First-principles data

BiVTi6 (#38) | DFT-r2SCAN | magnetic moment 0.00 μB/formula unit
Sr2AlSbO6 (Fm-3m) | r2SCAN+rVV10 | magnetic moment 0.00 μB/formula unit
Mn2NiAl (P4mm) | r2SCAN+rVV10 | magnetic moment 0.00 μB/formula unit
HfTiCoIn (P4mm) | DFT-r2SCAN | magnetic moment 2.11 μB/formula unit
1T-CrTe2 (P-3m1) | DFT-HSE06 | magnetic moment 2.65 μB/formula unit
NbNBr (#166) | r2SCAN+rVV10 | magnetic moment 0.00 μB/formula unit
Cu4MnTe4 (I-42m) | r2SCAN+U | magnetic moment 4.07 μB/formula unit
Pb2Na3Cl7 (#8) | DFT-PBEsol | magnetic moment 0.00 μB/formula unit
Mg2NiO3 (P4/mmm) | DFT-HSE06 | magnetic moment 0.00 μB/formula unit
NiBa2As2 (#139) | mTASK (remark: another spin order may be lower) | magnetic moment 2.0 μB/formula unit
NdScOS2 (P4/nmm) | PBEsol+SOC (remark: another spin order may be lower) | magnetic moment 2.76 μB/formula unit
Al4CoFeO8 (#216) | LDA+U (remark: not the ground state) | magnetic moment 7.0 μB/formula unit
AlMnBi2O6 (#7) | r2SCAN+U+rVV10 (remark: the magnetic order is undecided) | magnetic moment 4.0 μB/formula unit
Ta2Cs3Te6 (#8) | DFT-r2SCAN | magnetic moment 0.00 μB/formula unit
Sr3B2S6 (#15) | r2SCAN+rVV10 | magnetic moment 0.00 μB/formula unit
ZnIrZr (#63) | DFT-PBEsol | magnetic moment 0.00 μB/formula unit
BiAlV (#151) | TPSS (remark: another spin order may be lower) | magnetic moment 0.91 μB/formula unit
AuRh2CoLa8 (#10) | DFT-r2SCAN | magnetic moment 0.00 μB/formula unit
Ag5F7 (#2) | DFT-r2SCAN | magnetic moment 0.00 μB/formula unit
Cu2Si7O15 (#4) | DFT-r2SCAN | magnetic moment 0.00 μB/formula unit
BiPb (#187) | DFT-r2SCAN | magnetic moment 0.00 μB/formula unit
ErPtSb (F-43m) | DFT-PBEsol (remark: other calculations of this phase find no net moment) | magnetic moment 2.77 μB/formula unit
PtFe3 (#10) | HSE12s (remark: another spin order may be lower) | magnetic moment 9.93 μB/formula unit
Cu2ZrLa (#123) | DFT-r2SCAN | magnetic moment 0.81 μB/formula unit